crystal	space group	method	result
SnPdTm	Pnma	r2SCAN meta-GGA	second-largest principal plasma energy ħω_p as a fraction of the largest 0.88; flat-surface solar absorptance 49 %; visible light transmittance of a film 10 nm thick 35 %; LSPR quality factor −ε′/ε″ (λ = 633 nm) 0.00; reflectance (633 nm) 51 %; variation of reflectance R with polarisation at 633 nm 17 points
FeCo7	Im-3m	r2SCAN meta-GGA	second-largest principal plasma energy ħω_p as a fraction of the largest 1; flat-surface solar absorptance 30 %; visible light transmittance of a film 10 nm thick 29 %; LSPR quality factor −ε′/ε″ (λ = 633 nm) 0.10; reflectance (633 nm) 45 %; variation of reflectance R with polarisation at 633 nm 0 points
Sm3Ge2Si2	Immm	r2SCAN meta-GGA	second-largest principal plasma energy ħω_p as a fraction of the largest 0.70; flat-surface solar absorptance 47 %; visible light transmittance of a film 10 nm thick 29 %; LSPR quality factor −ε′/ε″ (λ = 800 nm) 0.00; reflectance (800 nm) 55 %; variation of reflectance R with polarisation at 800 nm 2 points
ditantalum carbide (Ta2C)	Pnnm	r2SCAN meta-GGA	second-largest principal plasma energy ħω_p as a fraction of the largest 1; flat-surface solar absorptance 47 %; visible light transmittance of a film 10 nm thick 25 %; LSPR quality factor −ε′/ε″ (λ = 633 nm) 0.00; reflectance (633 nm) 50 %; variation of reflectance R with polarisation at 633 nm 5 points
Cu4NiHo	Cmmm	r2SCAN meta-GGA	second-largest principal plasma energy ħω_p as a fraction of the largest 0.64; flat-surface solar absorptance 30 %; visible light transmittance of a film 200 nm thick 0.00 %; LSPR quality factor −ε′/ε″ (λ = 555 nm) 0.85; reflectance (555 nm) 68 %; variation of reflectance R with polarisation at 555 nm 8 points
tetragonal Ruddlesden–Popper La-4310	-	r2SCAN meta-GGA	second-largest principal plasma energy ħω_p as a fraction of the largest 1; flat-surface solar absorptance 75 %; visible light transmittance of a film 10 nm thick 71 %; LSPR quality factor −ε′/ε″ (λ = 633 nm) 0.00; reflectance (633 nm) 13 %; variation of reflectance R with polarisation at 633 nm 10 points
AcHg2	P6/mmm	r2SCAN meta-GGA	second-largest principal plasma energy ħω_p as a fraction of the largest 0.79; flat-surface solar absorptance 39 %; visible light transmittance of a film 10 nm thick 33 %; LSPR quality factor −ε′/ε″ (λ = 633 nm) 0.45; reflectance (633 nm) 58 %; variation of reflectance R with polarisation at 633 nm 3 points
Bi3MgO6	R-3	r2SCAN meta-GGA	second-largest principal plasma energy ħω_p as a fraction of the largest 1; flat-surface solar absorptance 82 %; visible light transmittance of a film 10 nm thick 85 %; LSPR quality factor −ε′/ε″ (λ = 633 nm) 0.00; reflectance (633 nm) 16 %; variation of reflectance R with polarisation at 633 nm 4 points